Calculated properties

Within r2SCAN, Li$_5$SiP$_3$ (Cc) is found to have a volume of the unit cell of 616.3 Å³ and a number of atoms in the cell of 36. CuAu2AsSe4 (I-42m) was studied in r2SCAN+SOC, where its volume of the unit cell equals 385.4 Å³ and its number of formula units Z equals 2. Within PET-OMat-S (machine-learned potential), Fe$_2$PtNi (Pmmm) is found to have a volume of the unit cell (Z = 1) of 50.66 Å³ and a volume per atom of 12.66 Å³. Within PET-OMAD-S (machine-learned potential), HfNbSi$_2$ (Pmc2$_1$) is found to have a volume of the unit cell (8 atoms) of 127.0 Å³.